Simulation summary

[r2SCAN] orthorhombic KY4Ge5 (Pmma, no. 51): total magnetic moment = 0.21 μB per formula unit
[r2SCAN+rVV10] YAuS2 (R-3m): total magnetic moment = 0.00 μB per formula unit
[r2SCAN+U] monoclinic Sr3PbV12O32 (C2/m, no. 12) (remark: the magnetic order is undecided): total magnetic moment = 4.00 μB per formula unit
[r2SCAN] tetragonal ScHf4NbSi4 (P4/m, no. 83): total magnetic moment = 0.73 μB per formula unit
[PBEsol] Sr4Ga10Sn13 (I-43m): total magnetic moment = 0.00 μB per formula unit
[PBEsol] tetragonal La2FeScO6 (P4/mmm, no. 123) (remark: another spin order may be lower): total magnetic moment = 2.29 μB per formula unit
[r2SCAN] Lu7ThV8O24 (Pm) (remark: the magnetic order is undecided): total magnetic moment = 0.61 μB per formula unit
[r2SCAN] ZrOsAs (P-62m): total magnetic moment = 0.00 μB per formula unit
[HSEsol] tetragonal ErLi2Au3 (P4/mmm, no. 123) (remark: not the ground state; doubtful: the run may have ended in a false, metastable or unconverged electronic or spin state): total magnetic moment = 2.35 μB per formula unit
[PBE+D3] jacobsite (manganous ferrite) (remark: D3 may have made this false): total magnetic moment = 5.00 μB per formula unit
[HSE06+D3] orthorhombic Cu3TaTe2Se2 (Cmm2, no. 35): total magnetic moment = 0.00 μB per formula unit
[r2SCAN] triclinic Sr24MnIr7O48 (P-1, no. 2) (remark: the magnetic order is undecided): total magnetic moment = 5.79 μB per formula unit
[r2SCAN] Y4MnSn8 (Pmm2): total magnetic moment = 0.00 μB per formula unit
[r2SCAN] cubic Cs2Au4Be (F-43m, no. 216): total magnetic moment = 0.00 μB per formula unit
[r2SCAN] orthorhombic La2Sc2O5 (Imma, no. 74): total magnetic moment = 0.00 μB per formula unit
[HSEsol] tetragonal LiCd2AlS4 (I-4, no. 82): total magnetic moment = 0.00 μB per formula unit